First-principles data

- Rh₂Pt₂Cu (No. 12): DFT (r2SCAN) L* (CIELAB colour) 90, a* (CIELAB colour) 0.00, colour coordinate b* 3, chroma (C*ab) 3
- Co3PtN (Pm-3m): DFT-PBEsol D(E) averaged from about 0.2 eV below to about 0.2 eV above EF 1.022 states/eV per atom, spin polarization P close to the Fermi level -63.71 %, Voigt–Reuss–Hill shear modulus 116.3 GPa, VRH Young's modulus 304.6 GPa, elastic stiffness coefficient c11 459.5 GPa, elastic stiffness coefficient c12 169.2 GPa